DFT results

PET-MAD-S 1.6 (machine-learned potential) gives the (100) facet of tetragonal PdZn3 intermetallic (I4/mmm) (5.7 Å thin film) an E_surf of 1.3 J/m². DFT-r2SCAN predicts that the (01-11) facet of rhombohedral Ba2Pt3Ag6Cd8 intermetallic (R-3m) has an E_surf of 0.8 J/m². DFT-r2SCAN gives the (100) facet of tetragonal CaNi4In6 intermetallic (I-42m) (nonmagnetic calculation) an E_surf of 1.2 J/m². DFT-r2SCAN predicts that the (10-2) facet of monoclinic rubidium copper hafnium telluride (RbCuHfTe3) (P2_1/m) has an E_surf of 0.3 J/m². r²SCAN+rVV10 predicts that the (110) surface of As4S4 (C2/c) has an E_surf of 0.2 J/m². DFT-r2SCAN predicts that the (001) facet of tetragonal scandium titanium iron germanide (ScTiFe4Ge2) (P4/mmm) has an E_surf of 1.1 J/m². DFT-r2SCAN predicts that the (01-15) facet of rhombohedral Sc2B2O (R-3m) has an E_surf of 1.8 J/m². BLYP gives the (111) facet of cubic TiAl3 (6.8 Å thin film) (remark: doubtful: it includes the strain energy of another functional's geometry) an E_surf of 0.5 J/m².